According to DFT-PBEsol, orthorhombic NiGe (#62) has a volume of the conventional unit cell (Z = 4) of 104.9 Å³.
At the DFT-r2SCAN level, Th2Fe2Ge2N (C2/m) shows a unit cell volume (Z = 2) of 249.6 Å³.
At the PET-MAD-S 1.6 (machine-learned potential) level, In1 N3 Sc2 (#164) shows a cell volume V of 140.1 Å³ and a number of formula units Z of 2.
According to DFT-PBEsol, Nb16 Ta1 Ti1 (#12) has a volume of the unit cell (36 atoms) of 626.9 Å³.
At the DFT-r2SCAN level, Y4CoPt (C2/c) shows a unit cell volume of 608.4 Å³ and a number of atoms in the cell of 24.
According to DFT-PBEsol, TaCu (P4/mmm) has a unit cell volume (2 atoms) of 29.22 Å³ and a volume per atom of 14.61 Å³.
According to PET-OMat-S (machine-learned potential), Ca1 Rh2 Sr1 Zn1 (#44) has a unit cell volume (Z = 2) of 219.2 Å³ and a volume per atom of 21.92 Å³.
According to MACE-MPA-0 (machine-learned potential), ordered Ba0.25Ca0.25Sr0.5ZrO3 (#44) has a cell volume (40 atoms) of 600.4 Å³.
At the DFT-r2SCAN level, In1 Ru1 Sc3 (#69) shows a volume of the unit cell (40 atoms) of 851.6 Å³ and a volume per atom of 21.29 Å³.
At the DFT-r2SCAN level, Ga1 La1 O6 Te1 (#163) shows a unit cell volume (18 atoms) of 241.0 Å³.
According to DFT-r2SCAN, SiS2 (I-43m) has a volume of the unit cell (36 atoms) of 990.4 Å³ and a volume per atom of 27.51 Å³.
According to r2SCAN+U+rVV10, Cl6 Cu1 Mn1 Tl1 (#5) has a unit cell volume of 471.6 Å³, a number of atoms in the cell of 18 and a volume per atom of 26.20 Å³.
According to DFT-PBEsol, rock-salt CdTe (Fm-3m) has a volume of the conventional unit cell (Z = 4) of 214.3 Å³.
At the r2SCAN+rVV10 level, nitratine (NaNO3) (#167) shows a unit cell volume (hexagonal axes, 30 atoms) of 355.2 Å³ and a volume per atom of 11.84 Å³.
According to DFT-r2SCAN, As1 K1 S2 (#15) has a unit cell volume of 457.1 Å³ and a number of formula units Z of 4.
According to r2SCAN+rVV10, K1 Mg1 Sb1 (#129) has a unit cell volume of 188.3 Å³ and a number of formula units Z of 2.
At the DFT-PBEsol level, Cs2 F5 O1 V1 (#107) shows a volume of the unit cell (18 atoms) of 356.9 Å³ and a volume per atom of 19.83 Å³.
According to DFT-r2SCAN, Cd1 Hg2 O6 Te2 (#146) has a unit-cell volume (hexagonal axes) of 647.1 Å³, a number of atoms in the cell of 33 and a volume per atom of 19.61 Å³.
At the DFT-HSE06 level, Be1 Hg2 Se2 Te1 (#44) shows a volume of the conventional unit cell of 318.1 Å³ and a number of atoms in the cell of 12.
According to DFT-PBEsol, La1 Ni1 Zr2 (#123) has a cell volume (4 atoms) of 83.85 Å³ and a volume per atom of 20.96 Å³.
According to r2SCAN+SOC, Bi1 Sc5 Se4 (#71) has a cell volume (Z = 2) of 433.8 Å³ and a volume per atom of 21.69 Å³.
According to DFT-PBEsol, Cu2 Sr1 Zn3 (#191) has a conventional cell volume (6 atoms) of 100.8 Å³.
According to PBE+U, Ba1 Co3 O6 Sr2 (#182) has a unit cell volume of 427.0 Å³, a number of atoms in the cell of 24 and a volume per atom of 17.79 Å³.
At the EAM (force field) level, Mo (#229) shows a unit-cell volume (2 atoms) of 31.26 Å³.